DFT results

## Ag₁₂SnTe₇ (#148)
r2SCAN+rVV10 results
formation energy: -0.02 eV atom⁻¹

## SnO₂ (#62)
DFT-PBEsol results
formation energy: -1.62 eV atom⁻¹
experiment: SnO2 (rutile, P42/mnm): formation enthalpy -138.8 kcal/mol

## Ti3NbAu2C2 (P3m1)
DFT-r2SCAN results
formation energy: -0.67 eV atom⁻¹

## scheelite-type CsTcO₄ (#88)
AM05 results
remark: doubtful: it includes the strain energy of another functional's geometry
formation energy: -1.82 eV atom⁻¹

## Al₆AsSb₅ (#25)
DFT-PBEsol results
formation energy: -0.16 eV atom⁻¹

## ZrCuSi (I4/mmm)
DFT-r2SCAN results
formation energy: -0.70 eV atom⁻¹

## C₃H₁₁MnNO₈P₂ (#2)
r2SCAN+U+rVV10 results
formation energy: -1.12 eV atom⁻¹

## ScPt₉Sb₂ (#123)
DFT-r2SCAN results
formation energy: -0.47 eV atom⁻¹